{"compound": "Pt5PbP", "space_group": "P4/mmm, no. 123", "system": "biaxially strained by +2.4% in the (110) plane, cell otherwise fixed", "method": "r2SCAN meta-GGA", "electronic density of states near the Fermi level (within about 0.2 eV) [states/eV per atom]": 0.339, "strain energy [meV atom⁻¹]": 23.83, "⟨σ∥⟩ (tension positive) [GPa]": 8.959}
{"compound": "InTlS2", "space_group": "I4/mcm, no. 140", "method": "DFT (PBEsol)", "electronic density of states near the Fermi level (within about 0.2 eV) [states/eV per atom]": 0.190, "shear modulus (VRH average) [GPa]": 17.74, "Hill-averaged Young's modulus [GPa]": 43.64, "elastic stiffness c11 [GPa]": 54.69, "elastic stiffness c12 [GPa]": 16.67, "elastic stiffness c13 [GPa]": 9.77}
{"compound": "MgHfIrAl", "space_group": "F-43m, no. 216", "system": "cell parameters taken from MgHfIrGa", "method": "BLYP", "electronic density of states near the Fermi level (within about 0.2 eV) [states/eV per atom]": 0.351, "average vF [10⁵ m/s]": 3.597}
{"compound": "Sc2Si3", "space_group": "Fdd2, no. 43", "method": "LDA (VWN)", "electronic density of states near the Fermi level (within about 0.2 eV) [states/eV per atom]": 0.384}
{"compound": "TiCuZnAl", "space_group": "F-43m, no. 216", "method": "r2SCAN meta-GGA", "electronic density of states near the Fermi level (within about 0.2 eV) [states/eV per atom]": 0.464, "average vF [10⁵ m/s]": 3.789, "direction-averaged Drude plasma frequency [eV]": 3.990, "ρ0λ averaged over transport directions [10⁻¹⁶ Ω m²]": 15.14}
{"compound": "ZnTiPt6", "space_group": "P4/mmm, no. 123", "method": "r2SCAN-L", "electronic density of states near the Fermi level (within about 0.2 eV) [states/eV per atom]": 0.682}
{"compound": "Nb7Cr", "space_group": "I4/mmm, no. 139", "method": "r2SCAN meta-GGA", "electronic density of states near the Fermi level (within about 0.2 eV) [states/eV per atom]": 1.295, "elastic stiffness c11 [GPa]": 201.6, "elastic stiffness c12 [GPa]": 201.6, "elastic stiffness c13 [GPa]": 139.0, "elastic stiffness c33 [GPa]": 255.4, "elastic stiffness c44 [GPa]": 3.08}
{"compound": "Ta2WC2Si", "space_group": "I4mm", "method": "rev-vdW-DF2", "electronic density of states near the Fermi level (within about 0.2 eV) [states/eV per atom]": 0.424}
{"compound": "Ag3Zn", "space_group": "P63/mmc, no. 194", "method": "DFT (PBEsol)", "electronic density of states near the Fermi level (within about 0.2 eV) [states/eV per atom]": 0.252}
{"compound": "Hf5Se", "space_group": "C2/m", "method": "DFT (PBEsol)", "electronic density of states near the Fermi level (within about 0.2 eV) [states/eV per atom]": 1.006}
{"compound": "(110)-oriented La8Zn surface", "space_group": "I4/mmm, no. 139", "system": "15.1 Å thick film", "method": "r2SCAN meta-GGA", "remark": "doubtful", "electronic density of states near the Fermi level (within about 0.2 eV) [states/eV per atom]": 1.308}
{"compound": "(010)-oriented NbFeGe surface", "space_group": "Pnma, no. 62", "system": "9.5 Å thick film", "method": "HSE12s", "electronic density of states near the Fermi level (within about 0.2 eV) [states/eV per atom]": 0.331, "DOS spin polarization near EF [%]": -4.58, "largest single-site spin moment (m_max) [μ_B]": 3.463}